Simulation summary

Formula & Space group & Case & Method & Remark & Result \\
\hline
Mg$_{2}$CaSr$_{4}$ & #166 & - & r2SCAN & - & permittivity at 633 nm (ε1) -7.6; permittivity at 633 nm (ε2) 5.5 \\
AuZrGe$_{2}$ & #12 & point defect Hg$_{\mathrm{Au}}$, substituted fraction x = 1/8 & vdW-DF3-opt1 & doubtful: it includes the strain energy of another functional's geometry & substitution energy 0.5 eV \\
Zn$_{3}$BaSb$_{3}$ & #148 & - & r2SCAN+rVV10 & - & unscreened plasma energy of free electrons 2.41 eV; least unscreened plasma energy over polarisations 1.39 eV; lowest plasmon 12.05 eV; sunlight absorbed by an opaque piece 62 %; daylight through a 10 nm film 42 %; width of hyperbolic range 0.00 eV \\
4H-SiC & P63mc & Be on Si's site next to Sc on Si's site & r2SCAN & Be_Si–Sc_Si can rearrange into a lower defect & binding energy (positive if they attract) (Be_Si(0) + Sc_Si(0) → Be_Si–Sc_Si(0)) 0.60 eV; binding energy (positive if they attract) (Be_Si(-1) + Sc_Si(0) → Be_Si–Sc_Si(-1)) 0.64 eV; binding energy (positive if they attract) (Be_Si(-1) + Sc_Si(-1) → Be_Si–Sc_Si(-2)) 0.10 eV; binding energy (positive if they attract) (Be_Si(-2) + Sc_Si(-1) → Be_Si–Sc_Si(-3)) -0.81 eV \\
Al$_{2}$Sc$_{4}$Y & #166 & - & r2SCAN & - & volume 23 Å³/atom \\
InBi$_{4}$Te$_{7}$ & #164 & (0001) slab, top layer Te, then Bi, Te and Bi & r2SCAN+rVV10 & - & work function 4.8 eV \\
CsRb$_2$LiO$_2$ & Pnnm, #58 & - & r2SCAN+rVV10 shifted to the HSE06 gap & - & refractive index at long wavelengths 1.78; electronic permittivity 3.16; refractive index at 589 nm 1.84; birefringence at long wavelengths 0.064; birefringence at 589 nm 0.081; Abbe number 17 \\
Zr3SeS5 & Pnma & - & r2SCAN+rVV10 & - & bulk modulus 40 GPa \\
NaAlO2 & Pna21 & - & r2SCAN & - & field gradient Vzz (Na) -0.89 ×10²¹ V/m²; field gradient's asymmetry (Na) 0.52; quadrupole coupling size (Na) 2.24 MHz; highest NQR line (Na) 1.17 MHz; field gradient Vzz (Al) 0.21 ×10²¹ V/m²; field gradient's asymmetry (Al) 0.84 \\
TaS2H & R3m & neutral H interstitial, 28-atom cell & HSE06+D3(BJ) & - & calculated widest gap near the Fermi level 2.131 eV; calculated gap between filled and empty levels 0.000 eV \\
MgBaS$_{2}$ & #59 & - & r2SCAN+rVV10 & - & rms displacement at 298 K (Ba, a) 0.099 Å; rms displacement at 298 K (Ba, b) 0.112 Å; rms displacement at 298 K (Ba, c) 0.098 Å; rms displacement at 298 K (Mg, a) 0.105 Å; rms displacement at 298 K (Mg, b) 0.090 Å; rms displacement at 298 K (Mg, c) 0.094 Å \\
MoPt2S6 & C2/m & - & r2SCAN+rVV10 & - & density 6.570 g/cm³; mean distance to the nearest neighbour 2.398 Å; lattice constant a 12.32 Å; lattice constant b 3.481 Å; lattice constant c 8.138 Å; β of the conventional cell 100.7 ° \\